First-principles data

We ran r²SCAN on Na3Np3SnS8 in R-3m and found that its energy above the hull (EAH) is 41 meV per atom, its cohesive energy E_c is 4.51 eV per atom, its N(E_F) is 0.31 per eV per atom, its γ_bare is 11.1 mJ/(mol K²), its ρ is 5.13 g/cm³ and its formation energy with SOC is -1.593 eV per atom.
When intermetallic ScRh2Zn in P4/mmm, tetragonal is calculated with r²SCAN, the energy above the hull (EAH) is 0.0 meV per atom, the cohesive energy E_c is 4.93 eV per atom, the N(E_F) is 0.35 per eV per atom, the γ_bare is 3.32 mJ/(mol K²) and the ρ is 8.93 g/cm³.
We ran PBEsol+DMFT on intermetallic GdFe2 in F-43m, cubic and found that its Sommerfeld constant is 44.88 mJ/(mol K²).
We ran r²SCAN on hexagonal close-packed technetium (Tc) and found that its energy above the hull (EAH) is 0.0 meV per atom, its cohesive energy E_c is 6.26 eV per atom, its N(E_F) is 0.90 per eV per atom, its γ_bare is 2.12 mJ/(mol K²) and its ρ is 11.45 g/cm³. Experiment gives it a cohesive energy of 6.85 eV per atom (0 K), a Sommerfeld coefficient of 4.84 mJ/(mol K²) and a density of 11.5 g/cm³ (hexagonal, 293.15 K).